| Formula | Space group | Case | Theory | Result |
|---|---|---|---|---|
| (001)-oriented tetragonal Co8Cu surface | #139 | 3.5 Å film | PBEsol+DMFT | electronic specific-heat coefficient γ 540.90 mJ/(mol K²) |
| In3NP2 | Imm2 | - | r2SCAN | lowest zone-centre optic mode frequency (negative when imaginary) 70.52 cm-1; isotropically averaged linear thermal expansion coefficient (TEC) at 300 K 4.873 ppm/°C; Grüneisen constant γ at 300 K 0.742; C_p at 300 K 130.92 J/(mol K); 298.15 K entropy 173.94 J/(mol K) |
| hexagonal KPb2 | #194 | - | r2SCAN | energy above the ground-state hull 13 meV atom⁻¹; cohesive energy per atom 2.43 eV/atom; D(E_F) 0.39 per eV per atom; unenhanced Sommerfeld coefficient γ 2.73 mJ/(mol K²); calculated density 7.12 g/cm³; SOC-corrected formation energy -0.307 eV/atom |
| orthorhombic RbIrOsO6 | #74 | - | r2SCAN | energy above the ground-state hull 45 meV atom⁻¹; cohesive energy per atom 4.87 eV/atom; D(E_F) 0.50 per eV per atom; unenhanced Sommerfeld coefficient γ 10.62 mJ/(mol K²); calculated density 7.29 g/cm³; SOC-corrected formation energy -1.220 eV/atom |
| CaNiPN | - | film, in (100) orientation,, about 7 Å thick (on the ordered crystal's own axes), with Ba for the outermost Ca | PBEsol+DMFT | electronic specific-heat coefficient γ 3.020 mJ/(mol K²) |
| trigonal BiTe | #164 | - | r2SCAN+rVV10 | isochoric heat capacity C_V at T = 50 K 32.4 J/(mol K); isochoric heat capacity C_V at T = 100 K 44.2 J/(mol K); isochoric heat capacity C_V at T = 200 K 48.4 J/(mol K); isochoric heat capacity C_V at T = 298 K 49.2 J/(mol K); isochoric heat capacity C_V at T = 600 K 49.8 J/(mol K); isochoric heat capacity C_V at T = 1000 K 49.8 J/(mol K) |
| monoclinic Ti2VTe6 | #12 | - | r2SCAN+rVV10 | energy above the ground-state hull 28 meV atom⁻¹; cohesive energy per atom 4.02 eV/atom; D(E_F) 0.30 per eV per atom; unenhanced Sommerfeld coefficient γ 6.48 mJ/(mol K²); calculated density 6.27 g/cm³; SOC-corrected formation energy -0.705 eV/atom |
| tetragonal Hf4MnRh3 | #123 | - | r2SCAN | energy above the ground-state hull 44 meV atom⁻¹; cohesive energy per atom 6.33 eV/atom; D(E_F) 0.55 per eV per atom; unenhanced Sommerfeld coefficient γ 10.40 mJ/(mol K²); calculated density 13.33 g/cm³; SOC-corrected formation energy -0.712 eV/atom |
| PtRh3 | Pm-3m | - | PBEsol+DMFT | electronic specific-heat coefficient γ 16.936 mJ/(mol K²) |
| Ta2Pd3S8 | Pbam | - | r2SCAN | phonon contribution to the entropy (T = 50 K) 32 J/(mol K); phonon contribution to the entropy (T = 100 K) 101 J/(mol K); phonon contribution to the entropy (T = 200 K) 240 J/(mol K); phonon contribution to the entropy (T = 298 K) 348 J/(mol K); phonon contribution to the entropy (T = 600 K) 560 J/(mol K); phonon contribution to the entropy (T = 1000 K) 722 J/(mol K) |
| triclinic Sr2CoPtO6 | #2 | - | r2SCAN+U | energy above the ground-state hull 28 meV atom⁻¹; D(E_F) 0.42 per eV per atom; unenhanced Sommerfeld coefficient γ 10.0 mJ/(mol K²); calculated density 7.19 g/cm³; SOC-corrected formation energy -1.869 eV/atom |
| monoclinic La8Zn2Si | #12 | - | r2SCAN | energy above the ground-state hull 50 meV atom⁻¹; cohesive energy per atom 3.80 eV/atom; D(E_F) 0.97 per eV per atom; unenhanced Sommerfeld coefficient γ 25.1 mJ/(mol K²); calculated density 6.25 g/cm³ |
| alpha-BaCu2S2 | - | - | r2SCAN | bulk modulus without zero-point or thermal effects 73 GPa; bulk modulus B at 0 K 71 GPa; bulk modulus B at 300 K 66 GPa; isobaric heat capacity at 300 K 124.0 J/(mol K); gravimetric heat capacity (T = 300 K) 0.377 J/(g K) |
| Sc6Hf3Zr | P21/m | - | r2SCAN | energy above the ground-state hull 68 meV atom⁻¹; cohesive energy per atom 4.83 eV/atom; D(E_F) 1.07 per eV per atom; unenhanced Sommerfeld coefficient γ 25.2 mJ/(mol K²); calculated density 6.31 g/cm³; SOC-corrected formation energy 0.060 eV/atom |
| Zr5In | Cmmm | - | r2SCAN | energy above the ground-state hull 30 meV atom⁻¹; cohesive energy per atom 5.31 eV/atom; D(E_F) 1.19 per eV per atom; unenhanced Sommerfeld coefficient γ 16.80 mJ/(mol K²); calculated density 6.94 g/cm³ |
| orthorhombic Cs2TlCuVTe4 | #19 | - | r2SCAN, quasi-harmonic to first order, at constant pressure, with the electrons' part, if any | C_P (r²SCAN, T = 300 K) 225.0 J/(mol K) |
| triclinic CeHf7O16 | #2 | - | r2SCAN | isochoric heat capacity C_V at T = 50 K 70 J/(mol K); isochoric heat capacity C_V at T = 100 K 187 J/(mol K); isochoric heat capacity C_V at T = 200 K 362 J/(mol K); isochoric heat capacity C_V at T = 298 K 458 J/(mol K); isochoric heat capacity C_V at T = 600 K 554 J/(mol K); isochoric heat capacity C_V at T = 1000 K 583 J/(mol K) |
| cubic MgTiCo4 | #216 | - | r2SCAN | energy above the ground-state hull 26 meV atom⁻¹; cohesive energy per atom 4.33 eV/atom; D(E_F) 1.14 per eV per atom; unenhanced Sommerfeld coefficient γ 16.20 mJ/(mol K²); calculated density 6.68 g/cm³ |
| infinite-layer BaCuO2 | - | - | PBEsol+DMFT | electronic specific-heat coefficient γ 1.996 mJ/(mol K²) |
| Sc4ZrTaCo6 | I4/mmm | - | PBEsol+DMFT | electronic specific-heat coefficient γ 49.94 mJ/(mol K²) |
| Rh12Si5 | I4/m | - | r2SCAN | energy above the ground-state hull 59 meV atom⁻¹; cohesive energy per atom 5.81 eV/atom; D(E_F) 0.83 per eV per atom; unenhanced Sommerfeld coefficient γ 33.1 mJ/(mol K²); calculated density 9.92 g/cm³ |
| orthorhombic Zr2NbIr2 | #71 | - | PBEsol+DMFT | electronic specific-heat coefficient γ 11.875 mJ/(mol K²) |
| monoclinic Rb2PaF7 | #15 | - | r2SCAN | phonon contribution to the entropy (T = 50 K) 44 J/(mol K); phonon contribution to the entropy (T = 100 K) 114 J/(mol K); phonon contribution to the entropy (T = 200 K) 230 J/(mol K); phonon contribution to the entropy (T = 298 K) 314 J/(mol K); phonon contribution to the entropy (T = 600 K) 478 J/(mol K); phonon contribution to the entropy (T = 1000 K) 603 J/(mol K) |
| (100)-oriented tetragonal Ni3GeSe4 surface | #121 | 8.1 Å film | PBEsol+DMFT | electronic specific-heat coefficient γ 19.480 mJ/(mol K²) |